According to DFT-HSE06, ScSn2NbO6 (R3m) has a calculated energy band gap of 3.23 eV.
At the DFT-HSE06 level, Ra2Cs3SbBr4 (R-3m, rhombohedral) shows a calculated energy band gap of 1.59 eV.
According to r²SCAN+rVV10, chalcopyrite cadmium tin phosphide (I-42d, tetragonal) has a calculated energy band gap of 0.81 eV. Experiment gives it a band gap of 1.16 eV (chalcopyrite).
At the rev-vdW-DF2 level, Lu2(NO2)Cl5 (Cm) shows a calculated energy band gap of 2.46 eV.
According to DFT-r2SCAN, NiScSi (P6_3/mmc, hexagonal) has a calculated energy band gap of 0.00 eV.
According to r²SCAN+rVV10, half-Heusler ZnNaAs has a calculated energy band gap of 0.39 eV.
According to DFT-HSE06, BiBr3 (bismuth tribromide) (C2/m, monoclinic) has a calculated energy band gap of 3.45 eV.
According to DFT-r2SCAN, MoCrN2 (P6_3/mmc, hexagonal) has a calculated energy band gap of 0.00 eV.